With GLLB-SC, we obtain for zinc-blende gallium phosphide (space group #216) (pressure: 2 GPa) a computed smallest direct gap of 3.191 eV. Measurements on GaP (zincblende, F-43m) at ambient pressure find a smallest direct gap of 2.78 eV (300 K). Calculations on monoclinic Ge3 Mn2 O8 (space group #12) with r2SCAN+U+rVV10 yield a magnetic moment of 0.00 μB per atom. Calculations on tetragonal Ni2 P2 Y1 (space group #129) with PBEsol yield a formation energy of -1.10 eV per atom. With PBEsol, we obtain for TiNbAlC (space group P-6m2) a lowest optical phonon at the zone centre (negative if imaginary) of 89.72 cm⁻¹, a resistivity from phonons at 300 K (in the basal plane) of 18.71 μΩ cm, a resistivity from phonons at 300 K (along c) of 37.18 μΩ cm, an electron-phonon coupling constant λ of 0.218 and an electrons' mean free path at 300 K of 10.13 nm. In the lab, TiNbAlC (P63/mmc) shows a resistivity of 78 μΩ cm (300 K). Calculations on Ni6InSb (space group Fm-3m) with r2SCAN yield a formation energy of -0.08 eV per atom. Calculations on orthorhombic Li1 O4 Rh1 Si1 (space group #74) with r2SCAN yield a volume of 9.7 Å³ per atom. With mBJ, we obtain for orthorhombic Cs1 Cu1 Hf1 S1 Te2 (space group #63) a computed excess of the least direct gap over the band gap in mBJ of 0.00 eV. With PBEsol, quasi-harmonic to first order, we obtain for hexagonal C1 Ga1 V2 (space group #194) a mean linear thermal expansion at 300 K by PBEsol of 7.2 10⁻⁶/K, a mean linear thermal expansion from 300 to 1000 K by PBEsol of 8.4 10⁻⁶/K and a mean Grüneisen parameter at 300 K by PBEsol of 1.43. With r2SCAN, we obtain for tetragonal Ga6 Ni5 (space group #123) a magnetic moment of 0.00 μB per atom. With r2SCAN+rVV10, we obtain for trigonal ordered BiBr1.5Cl1.5 (space group #162) a density of 4.80 g/cm³, an energy above competing phases of 14 meV/atom and a cohesive energy of 2.69 eV/atom. With r2SCAN+rVV10, we obtain for rhombohedral Cs1 Hg2 I5 (space group #146) a formation energy of -0.70 eV per atom. With r2SCAN, we obtain for hexagonal Ga2 Mg1 (space group #189) a lowest optical vibration at Γ of 73 cm⁻¹ and a highest vibration at Γ, without the longitudinal shift of 218 cm⁻¹.